First-principles data

Ag5In2Ga2 (C2/m); r2SCAN; silver 4d occupation number per atom 9.8; centroid of the occupied Ag 4d PDOS (E_F = 0) -5.17 eV; indium 5s occupation number per atom 1.3; centroid of the occupied In 5s PDOS (E_F = 0) -5.31 eV; indium 5p occupation number per atom 2.2; centroid of the occupied In 5p PDOS (E_F = 0) -3.34 eV
C5FeO5 (C2/c), pressurized to 2 GPa; r²SCAN+rVV10; calculated minimum direct band gap 3.768 eV